When SiC2N4 in Pn-3m (under biaxial strain of +3.6% in the (111) plane, other dimensions fixed) is calculated with TASK, the median energy of optical transitions is 7.391 eV.
We ran HLE17 on SrCuSeF in P4/nmm (-1.5% biaxial strain in the (001) plane) and found that its median energy of optical transitions is 6.479 eV.
We ran GGA-PBEsol on Be6CdHgS8 in F-43m and found that its median energy of optical transitions is 6.516 eV.
We ran GGA-PBEsol on ordered CdSe0.25Te0.75 in R3m and found that its median energy of optical transitions is 3.913 eV.
When CaTiAs2O8 in C2/m is calculated with HSE06+BSE, the median energy of optical transitions is 7.772 eV.